{"compound": "Hg₂MgSe₃", "space_group": "Imm2", "method": "r2SCAN+rVV10 and r2SCAN", "largest squared electromechanical coupling factor for thickness-shear vibration [%]": 3.7, "maximum effective transverse piezoelectric coefficient e31,f [C/m²]": 0.44, "maximum thin-film energy harvesting figure of merit [GPa]": 1.5}
{"compound": "Te₂Se", "space_group": "P6₃mc", "method": "r2SCAN+rVV10 and r2SCAN", "largest squared electromechanical coupling factor for thickness-shear vibration [%]": 10.8, "maximum effective transverse piezoelectric coefficient e31,f [C/m²]": 1.62, "maximum thin-film energy harvesting figure of merit [GPa]": 2.8}